Computed values

r²SCAN+rVV10 predicts that CoCrTe2 (#14) has a cobalt 3d density of states at the Fermi energy per eV per cobalt atom of 0.23, a chromium 3d density of states at the Fermi energy per eV per chromium atom of 0.14, a tellurium 5s density of states at the Fermi energy per eV per tellurium atom of 0.002 and a tellurium 5p density of states at the Fermi energy per eV per tellurium atom of 0.082.
r²SCAN predicts that V10Fe (C2/m) has a vanadium 3d density of states at the Fermi energy per eV per vanadium atom of 1.01 and an iron 3d density of states at the Fermi energy per eV per iron atom of 0.46.
r²SCAN gives Rh2AgSn (#225) a rhodium 4d density of states at the Fermi energy per eV per rhodium atom of 0.66, a silver 4d density of states at the Fermi energy per eV per silver atom of 0.070, a tin 5s density of states at the Fermi energy per eV per tin atom of 0.022 and a tin 5p density of states at the Fermi energy per eV per tin atom of 0.11.
r²SCAN gives Sc2Pd5Au5 (C2/m) a scandium 3d density of states at the Fermi energy per eV per scandium atom of 0.38, a palladium 4d density of states at the Fermi energy per eV per palladium atom of 0.16 and a gold 5d density of states at the Fermi energy per eV per gold atom of 0.070.
r²SCAN gives Y3IrAl3SnSi (#174) an yttrium 4d density of states at the Fermi energy per eV per yttrium atom of 0.42, an iridium 5d density of states at the Fermi energy per eV per iridium atom of 0.21, an aluminum 3p density of states at the Fermi energy per eV per aluminum atom of 0.12, a tin 5s density of states at the Fermi energy per eV per tin atom of 0.008, a tin 5p density of states at the Fermi energy per eV per tin atom of 0.089 and a silicon 3p density of states at the Fermi energy per eV per silicon atom of 0.072.
r²SCAN predicts that Y7Pd3 (#186) has an yttrium 4d density of states at the Fermi energy per eV per yttrium atom of 1.24 and a palladium 4d density of states at the Fermi energy per eV per palladium atom of 0.15.
r²SCAN gives MoPd3Pt3 (#176) a molybdenum 4d density of states at the Fermi energy per eV per molybdenum atom of 1.00, a palladium 4d density of states at the Fermi energy per eV per palladium atom of 0.57 and a platinum 5d density of states at the Fermi energy per eV per platinum atom of 0.42.
r²SCAN predicts that La4NiPd3 (#25) has a lanthanum 5d density of states at the Fermi energy per eV per lanthanum atom of 0.87, a lanthanum 4f density of states at the Fermi energy per eV per lanthanum atom of 0.085, a nickel 3d density of states at the Fermi energy per eV per nickel atom of 0.26 and a palladium 4d density of states at the Fermi energy per eV per palladium atom of 0.097.
r²SCAN gives Ti8PdZn3 (P4/mmm) a titanium 3d density of states at the Fermi energy per eV per titanium atom of 0.87, a palladium 4d density of states at the Fermi energy per eV per palladium atom of 0.20 and a zinc 3d density of states at the Fermi energy per eV per zinc atom of 0.017.
r²SCAN predicts that HfZr3Mn8 (#160) has a hafnium 5d density of states at the Fermi energy per eV per hafnium atom of 0.76, a zirconium 4d density of states at the Fermi energy per eV per zirconium atom of 0.77 and a manganese 3d density of states at the Fermi energy per eV per manganese atom of 0.48.
r²SCAN gives Pd5AuZn6 (#65) a palladium 4d density of states at the Fermi energy per eV per palladium atom of 0.13, a gold 5d density of states at the Fermi energy per eV per gold atom of 0.053 and a zinc 3d density of states at the Fermi energy per eV per zinc atom of 0.006.
r²SCAN predicts that LaRhPt2 (#166) has a lanthanum 5d density of states at the Fermi energy per eV per lanthanum atom of 0.38, a lanthanum 4f density of states at the Fermi energy per eV per lanthanum atom of 0.045, a rhodium 4d density of states at the Fermi energy per eV per rhodium atom of 0.87 and a platinum 5d density of states at the Fermi energy per eV per platinum atom of 0.48.